First-principles data

When orthorhombic SnGaSe<sub>3</sub> [Cmc2<sub>1</sub>] is calculated with r2SCAN+rVV10, the wavelength at the reflectance minimum is 520 nm and the minimum reflectance of the dip is 29 %. When TlCuMnBr6 [P312] is calculated with r2SCAN+U+rVV10, the nearest-neighbour Cu–Br distance is 2.57 angstrom, the nearest-neighbour Mn–Br distance is 2.67 angstrom and the nearest-neighbour Tl–Br distance is 2.90 angstrom. We ran r2SCAN+rVV10 on monoclinic MgCaBr<sub>4</sub> [C2/m] and found that its per-atom electron population of the occupied Br(4p) states is 5.7 and its centre of gravity of the occupied Br 4p states with respect to the top of the valence band is -1.40 eV. When cubic MnKCl<sub>3</sub> [Pm-3m] (at 1 GPa) is calculated with HSE06+BSE, the exciton binding energy (lowest direct state) is 1.161 eV, the optical gap (lowest bright exciton) is 4.440 eV and the BSE refractive index at 589 nm is 1.810. We ran DFT (PBEsol) on tetragonal CdCuAgSiTe<sub>4</sub> [I-4] (remark: doubtful: the gap is so narrow that the bands may be inverted) and found that its hole eff. mass (directional harmonic avg.) is 0.116 m₀. We ran DFT (r2SCAN) on tetragonal PdV<sub>2</sub>Si<sub>2</sub> [P4/mbm] (-0.75% biaxial strain parallel to (001)) and found that its average DOS within approximately ±0.2 eV of the Fermi level is 0.834 states/eV per atom, its ΔE vs. the undeformed cell is 1.416 meV per atom and its ⟨σ<sub>∥</sub>⟩ (tension positive) is -2.216 GPa. When orthorhombic CaCd<sub>3</sub>O<sub>4</sub> [Cmmm] is calculated with DFT (PBEsol), the volume is 13.1 A^3/atom. We ran DFT (r2SCAN) on monoclinic Sn<sub>2</sub>ZnCa<sub>8</sub> [C2/m] and found that its shear modulus of elasticity is 15.0 GPa, its E is 37.9 GPa, its Poisson's ratio σ is 0.26, its D<sub>calc</sub> is 2.89 g cm⁻³, its hydrostatic bulk modulus is 24.8 GPa and its universal elastic anisotropy index is 2.1. When monoclinic GaCaBaF<sub>7</sub> [P2/c] is calculated with DFT (r2SCAN), the Pugh's ratio B/G is 2.33, the longitudinal elastic wave velocity (v<sub>l</sub>) is 4.79 km/s, the v<sub>t</sub> is 2.50 km/s, the average acoustic velocity is 2.80 km/s, the θ<sub>Debye</sub> is 347 K and the κ<sub>L</sub>,min is 0.94 W/(m K). We ran DFT (r2SCAN) on orthorhombic ordered BaHf<sub>0.75</sub>Ti<sub>0.25</sub>O<sub>3</sub> [Amm2] and found that its electron–LO-phonon coupling constant α<sub>e</sub> is 4.82, its e⁻ polaron binding energy is 361 meV, its Fröhlich coupling constant α for holes is 4.21, its stabilisation energy of the hole polaron is 310 meV and its average longitudinal optical (LO) phonon energy is 69 meV. We ran DFT (r2SCAN) on hexagonal Al<sub>3</sub>Ga<sub>2</sub>CuMg<sub>3</sub> [P-62m] and found that its D<sub>calc</sub> is 3.802 g cm⁻³, its mean nearest-neighbour (NN) spacing is 2.614 angstrom, its unit-cell parameter a is 6.768 angstrom and its average of the 9 shortest interatomic distances from the Cu site is 2.594 angstrom. We ran DFT (r2SCAN) on tetragonal Ta<sub>4</sub>Ba<sub>3</sub>O<sub>12</sub> [P4/mmm] (plane: (0 0 1), along: 1 0 0) and found that its ideal shear strength on the (001) plane along the a axis is 22.6 GPa and its shear strain at peak stress is 22 %.